{"compound": "Mn4Ir7Ge6", "space_group": "Im-3m", "method": "r2SCAN meta-GGA", "remark": "metallic, and in good metals electrons carry most of the heat", "K/G": 2.25, "longitudinal speed of sound [km/s]": 4.91, "S-wave velocity VS [km/s]": 2.59, "mean acoustic wave velocity [km/s]": 2.90, "θ_Debye [K]": 348, "minimum lattice thermal conductivity [W/m·K]": 0.91}
{"compound": "ZrRhPd", "space_group": "Cmmm", "method": "r2SCAN meta-GGA", "mean interband ε″ (800–2500 nm)": 25}
{"compound": "SrGa2Sn2", "space_group": "I4/mmm", "method": "r2SCAN meta-GGA", "electronic density of states at the Fermi level N(EF) [per eV per atom]": 0.32}
{"compound": "La6ZnBi2", "space_group": "P-62m", "method": "r2SCAN+rVV10", "net magnetic moment μ [Bohr magnetons per atom]": 0.65}
{"compound": "Ti6NbAl5", "space_group": "Cmmm", "method": "r2SCAN meta-GGA", "first-neighbor distance r(Ti–Al) [Å]": 2.68, "first-neighbor distance r(Ti–Nb) [Å]": 2.76}
{"compound": "vanadium oxymonochloride", "space_group": "I4/m", "method": "r2SCAN+U", "remark": "the magnetic order is undecided", "net magnetic moment μ [Bohr magnetons per atom]": 0.67}
{"compound": "BaSiN2", "space_group": "Cmce", "system": "for T = 600 K", "method": "r2SCAN meta-GGA", "a-axis lattice thermal conductivity [W/m·K]": 5.4, "κL along b [W/m·K]": 2.0, "κph ∥ c [W/m·K]": 5.0}
{"compound": "CuP4Se3Cl", "space_group": "P21/c", "method": "r2SCAN+rVV10", "Cu 3d electron count per atom (filled states)": 9.7, "occupied Cu 3d band center relative to the valence band maximum [eV]": -1.69, "P 3p electron count per atom (filled states)": 3.2, "Se 4p electron count per atom (filled states)": 4.2, "occupied Se 4p band center relative to the valence band maximum [eV]": -3.13, "Cl 3p electron count per atom (filled states)": 5.6}
{"compound": "Dy2CuB8O16", "space_group": "P21/c", "method": "HSE06 hybrid DFT", "remark": "4f levels left out", "calculated band gap Eg [eV]": 4.58}
{"compound": "FeVF6", "space_group": "R-3", "method": "r2SCAN+U shifted to the HSE06 gap", "calculated absorption onset energy minus bandgap [eV]": 0.18, "photon energy hν at the 10 per micron onset of direct absorption [eV]": 2.76, "direct-transition absorption coefficient α(589 nm) [per μm]": 0.00, "theoretical maximum power conversion efficiency of a 0.5 μm thick solar cell from direct absorption [%]": 7.5}
{"compound": "I-42d CuAlTe2(103) on I-42d AgGaSe2(103)", "method": "HSE06 hybrid DFT", "remark": "not checked against measurements", "VBM of CuAlTe2 relative to AgGaSe2 [eV]": 0.67, "CBM of CuAlTe2 relative to AgGaSe2 [eV]": 1.38}
{"compound": "ZrNiPb half-Heusler", "method": "r2SCAN + spin-orbit coupling", "SO split-off energy [eV]": 0.088, "VB spin splitting [meV]": 0.00, "spin splitting of the conduction band [meV]": 29, "conduction-band spin-splitting coefficient α [eV Å]": 0.52}
{"compound": "BaGeTeO6", "space_group": "P312", "method": "r2SCAN meta-GGA", "modulus of the germanium nuclear quadrupole coupling e²Qq/h [MHz]": 3.99, "max. NQR freq. (Ge) [MHz]": 0.664, "zz component of the Te electric-field-gradient tensor in its principal axis system [×10²¹ V/m²]": 2.40, "asymmetry parameter of the electric field gradient at Te": 0.00, "zz component of the O electric-field-gradient tensor in its principal axis system [×10²¹ V/m²]": 10.1, "asymmetry parameter of the electric field gradient at O": 0.79}
{"compound": "LaY2ScSe6", "space_group": "R3", "system": "holes in the valence band", "method": "r2SCAN + spin-orbit coupling", "S (300 K, doping 1e+18 cm⁻³) [μV/K]": 472, "S (300 K, doping 1e+19 cm⁻³) [μV/K]": 282, "S (300 K, doping 1e+20 cm⁻³) [μV/K]": 143, "S (300 K, doping 1e+21 cm⁻³) [μV/K]": 70}
{"compound": "MgZnSe2", "space_group": "P-4m2", "method": "r2SCAN meta-GGA", "mean κ_lat (T = 300 K) [W/m·K]": 15.69, "basal-plane (⊥ c) lattice thermal conductivity at T = 300 K [W/m·K]": 16.36, "phonon thermal conductivity along the c-axis at 300 K [W/m·K]": 14.34, "mean κ_lat of the monoisotopic crystal at T = 300 K [W/m·K]": 16.77}
{"compound": "LiCrV(P2O7)2", "space_group": "P1", "method": "r2SCAN+U", "O 2p electron count per atom (filled states)": 5.0, "occupied O 2p band center relative to the valence band maximum [eV]": -3.92}
{"compound": "WMoTe4", "space_group": "Cmm2", "system": "2D form, 2L", "method": "MS1", "me* [m_e]": 0.38}
{"compound": "Hf3Ir2PdAl3", "space_group": "P-62m", "method": "r2SCAN meta-GGA", "Hf 5d electron count per atom (filled states)": 3.0, "mean energy of the filled hafnium 5d states measured from the Fermi level [eV]": -2.92, "Ir 5d electron count per atom (filled states)": 8.0, "mean energy of the filled iridium 5d states measured from the Fermi level [eV]": -3.36, "Pd 4d electron count per atom (filled states)": 9.3, "mean energy of the filled palladium 4d states measured from the Fermi level [eV]": -4.30}
{"compound": "Ba6Pt3Au", "space_group": "P21/m", "method": "r2SCAN meta-GGA", "cell volume per atom [Å³ per atom]": 37.6}
{"compound": "MgMnP", "space_group": "Pnma", "method": "r2SCAN meta-GGA", "net magnetic moment μ [Bohr magnetons per atom]": 0.00}
{"compound": "CsCuCdO2", "space_group": "P2/c", "method": "r2SCAN meta-GGA", "energy above hull (E_hull) [meV atom⁻¹]": 46, "atomisation energy per atom [eV per atom]": 3.37, "mass per unit volume [g/cm3]": 5.73}
{"compound": "Zn2NBr", "space_group": "Pna21", "method": "r2SCAN meta-GGA", "first-neighbor distance r(Zn–N) [Å]": 1.87, "first-neighbor distance r(Zn–Br) [Å]": 2.60}
{"compound": "NbMnRh6", "space_group": "P4/mmm", "method": "r2SCAN + spin-orbit coupling", "magnetocrystalline anisotropy K [MJ/m³]": 0.61, "MCA energy [meV per magnetic atom]": 0.43}
{"compound": "Mo6MgCd", "space_group": "P-4m2", "system": "(2,2) superlattice", "method": "HSE06 hybrid DFT", "heat of formation [eV per atom]": 0.38}